Computed values

Mn4WN5 (P63/mmc) by r2SCAN -> volume of the conventional unit cell (20 atoms) 191.0 Å³, volume per atom 9.550 Å³
Au3In (Pmm2, No. 25) by r2SCAN+rVV10+SOC -> volume of the conventional unit cell (4 atoms) 72.77 Å³
CdZn5Se6 (R3, No. 146) by PET-OMAD-S (machine-learned potential) -> volume of the conventional unit cell (hexagonal axes) 837.6 Å³, number of atoms in the cell 36, volume per atom 23.27 Å³
bismuth selenide (P21/m, No. 11) by PBEsol -> volume of the conventional unit cell 304.1 Å³, number of formula units Z 2
Ti3WGe3Si5 (P2, No. 3) by PBE -> volume of the conventional unit cell 176.4 Å³, number of formula units Z 1
NbPd2 (I4/mmm, No. 139) by PET-OMat-S (machine-learned potential) -> volume of the conventional unit cell (6 atoms) 97.47 Å³
K2CuAs (Cmcm, No. 63) by r2SCAN+rVV10 -> volume of the conventional unit cell (16 atoms) 433.1 Å³
Sr2NiO3 (Immm, No. 71) by PET-OMat-S (machine-learned potential) -> volume of the conventional unit cell (Z = 2) 175.8 Å³
ordered Sn0.5Ge0.5S (P21/m, No. 11) by rev-vdW-DF2 -> volume of the conventional unit cell 183.0 Å³, number of atoms in the cell 8, volume per atom 22.88 Å³
ordered Ge0.5Si0.5O2 (P21/c, No. 14) by SevenNet-l3i5 (machine-learned potential) -> volume of the conventional unit cell (12 atoms) 105.6 Å³
TiTaCN (R3m, No. 160) by PET-MAD-S 1.6 (machine-learned potential) -> volume of the conventional unit cell (hexagonal axes, 12 atoms) 125.5 Å³, volume per atom 10.46 Å³
AuPS2 (Pm, No. 6) by vdW-DF2 -> volume of the conventional unit cell (Z = 1) 100.9 Å³